First-principles data

Task: estimate the PET-OMAD-S (machine-learned potential) result for ScIn<sub>3</sub>N<sub>4</sub> in No. 221.
Answer: volume of the conventional unit cell 98.15 Å³ and number of formula units Z 1

Q: What does r²SCAN+U give for MgMnVF<sub>6</sub> in No. 102?
A: The volume of the conventional unit cell (Z = 2) is 218.9 Å³.

Task: estimate the r²SCAN result for Ir32ZnAl31 in R3m.
Answer: volume of the conventional unit cell (hexagonal axes, Z = 3) 2586 Å³

Q: What does PBEsol give for In<sub>4</sub>SeS<sub>4</sub> in No. 12?
A: The volume of the conventional unit cell is 413.4 Å³ and the number of atoms in the cell is 18.

Q: What does PET-OMat-S (machine-learned potential) give for YNiP in No. 194?
A: The volume of the conventional unit cell is 101.3 Å³ and the number of formula units Z is 2.

Q: What does r²SCAN+rVV10 give for GdThO<sub>2</sub>N in No. 156?
A: The volume of the conventional unit cell is 74.90 Å³, the number of atoms in the cell is 5 and the volume per atom is 14.98 Å³.

Task: estimate the PET-OMat-S (machine-learned potential) result for CoNiZn<sub>2</sub> in No. 123.
Answer: volume of the conventional unit cell 47.72 Å³, number of atoms in the cell 4 and volume per atom 11.93 Å³

Q: What does PET-OMat-S (machine-learned potential) give for Hf<sub>4</sub>Ta<sub>3</sub> in No. 44?
A: The volume of the conventional unit cell is 289.1 Å³, the number of formula units Z is 2 and the volume per atom is 20.65 Å³.

Q: What does r²SCAN+rVV10 give for BaTiSe<sub>3</sub> in No. 9?
A: The volume of the conventional unit cell (Z = 4) is 522.4 Å³.

Task: estimate the r²SCAN+rVV10+SOC result for MgPbC<sub>4</sub>N<sub>4</sub>S<sub>4</sub> in No. 82.
Answer: volume of the conventional unit cell 530.3 Å³, number of formula units Z 2 and volume per atom 18.94 Å³

Task: estimate the r²SCAN+D4 result for H<sub>2</sub>SiO in No. 81.
Answer: volume of the conventional unit cell (16 atoms) 209.6 Å³

Q: What does PET-OMat-S+D3(BJ) (machine-learned potential) give for wurtzite MgS in No. 186?
A: The volume of the conventional unit cell (Z = 2) is 88.94 Å³.

Task: estimate the r²SCAN result for Nb<sub>2</sub>Ge in No. 58.
Answer: volume of the conventional unit cell 627.1 Å³, number of atoms in the cell 36 and volume per atom 17.42 Å³

Task: estimate the PBEsol result for LuSe in P63/mmc.
Answer: volume of the conventional unit cell (Z = 4) 172.1 Å³

Q: What does r²SCAN+D4 give for As2Se6S in C2/m?
A: The volume of the conventional unit cell is 407.0 Å³ and the number of atoms in the cell is 18.

Q: What does r²SCAN give for ZrTi2TaN4 in P2/m?
A: The volume of the conventional unit cell (8 atoms) is 83.34 Å³.